In5Al3AsPSb6 (Pm)
functional: PET-OMat-S (machine-learned potential)
unit cell volume: 506.9 Å³
number of formula units Z: 1
volume per atom: 31.68 Å³

cinnabar mercury telluride
functional: PET-OMAD-S (machine-learned potential)
unit cell volume: 179.3 Å³
number of formula units Z: 3

InNO₂ (P3₁21, no. 152)
functional: r²SCAN
unit cell volume: 185.2 Å³
number of formula units Z: 3
volume per atom: 15.43 Å³

Ag₂TaNbO₆ (R-3, no. 148)
functional: WC
unit cell volume (hexagonal axes): 360.7 Å³
number of formula units Z: 3
volume per atom: 12.02 Å³

AgNiSn (I4/mmm, no. 139)
functional: GGA-PBEsol
unit cell volume: 197.3 Å³
number of atoms in the cell: 12

Ti₂RhPd₅ (Pbam, no. 55)
functional: r²SCAN
unit cell volume (Z = 2): 233.9 Å³

Ga₂PSb (P4/mmm, no. 123)
functional: WC
unit cell volume: 80.84 Å³
number of formula units Z: 1
volume per atom: 20.21 Å³

CaF₂ (calcium fluoride) (Fm-3m, no. 225)
functional: GGA-PBEsol
unit cell volume (12 atoms): 159.1 Å³

tetragonal lanthanum vanadate
functional: r²SCAN
unit cell volume (Z = 4): 364.7 Å³

Li₂LaAs (Cmcm, no. 63)
functional: r²SCAN
unit cell volume (Z = 4): 437.9 Å³

Cs₃Cr₅O₉ (P31m, no. 157)
functional: PBE+U
unit cell volume: 451.7 Å³
number of formula units Z: 1

LiGa4VO8 (C2/m)
functional: r²SCAN+U
unit cell volume: 278.6 Å³
number of formula units Z: 2

NiFeS₄ (P2₁/c, no. 14)
functional: GGA-PBE
unit cell volume (Z = 2): 168.6 Å³
volume per atom: 14.05 Å³

KI₃ (potassium triiodide) (I4/mmm, no. 139)
functional: PBE+D3(BJ)
unit cell volume (8 atoms): 316.5 Å³

Zn₃PbSn₂As₃P₃ (Pmm2, no. 25)
functional: PET-MAD-S 1.6 (machine-learned potential)
unit cell volume (Z = 1): 292.8 Å³

Zr₄CdSiC₂ (P-6m2, no. 187)
functional: SevenNet-0 (machine-learned potential)
unit cell volume: 139.5 Å³
number of atoms in the cell: 8
volume per atom: 17.44 Å³